Simulation summary

## Cu2GaBTe3Se (P1)
r²SCANh results
remark: doubtful: it includes the strain energy of another functional's geometry
enthalpy of mixing ΔH_mix from the I-4 end members Cu2GaBSe4 and Cu2GaBTe4: 14.76 meV per atom